First-principles data

formula & space group & case & theory & remark & result \\
\hline
Cu2 O10 P2 U1 & #12 & (20-1)-oriented surface, terminated by O over P, 2 O and O & r2SCAN & - & filled surface states above valence top 1.24 eV; tensile surface stress averaged over directions 0.6 N/m \\
Co2Si3P & P-4m2 & - & r2SCAN & - & wavelength (dip in reflectance) 660 nm; reflectance (dip in reflectance) 31 % \\
As1 Cr1 La1 O1 & #129 & (100)-oriented surface, terminated by As1 Cr1 La1 O1 over As1 Cr1 La1 O1 & r2SCAN & - & surface energy 1.11 J/m² \\
KCd2InTe4 & I-42m & - & HSE06 & - & calculated band gap 1.44 eV \\
Ca1 Ra1 Se2 & #166 & - & r2SCAN & - & lowest optical phonon at the zone centre (negative if imaginary) 80.62 cm⁻¹ \\
AlSnSbO6 & P-31c & Sn on Sb's site & HSE06 & further charges may be stable & transition level above valence band (0/-1) 0.93 eV; transition level below conduction band (0/-1) 2.63 eV \\
F5 Sn1 V1 & #71 & - & HSE06 & - & calculated least direct gap 3.47 eV; calculated band gap with spin-orbit coupling 3.42 eV \\
Cl6 In1 Mn1 & #5 & - & r2SCAN+U+rVV10 & - & formation energy -1.30 eV per atom \\
Gd2Pd2O5 & P42/m & - & r2SCAN & - & energy above hull 0.0 meV/atom; cohesive energy 5.75 eV/atom; density 8.75 g/cm³ \\
Ga3 Ru1 Sc3 Sn2 & #189 & - & r2SCAN & - & nearest neighbours (Ru–Ga) 2.61 Å; nearest neighbours (Sc–Ru) 2.69 Å; nearest neighbours (Ga–Sn) 2.79 Å \\
B6 Nb1 Sc2 & #191 & - & PBEsol & - & lowest optical phonon at the zone centre (negative if imaginary) 278.5 cm⁻¹; resistivity from phonons at 300 K (in the basal plane) 7.336 μΩ cm; resistivity from phonons at 300 K (along c) 8.902 μΩ cm; electron-phonon coupling constant λ 0.219; electrons' mean free path at 300 K 19.98 nm \\
CsCl-type LiPd & #221 & +1% (111) biaxial strain & LDA & - & calculated band gap 0.00 eV \\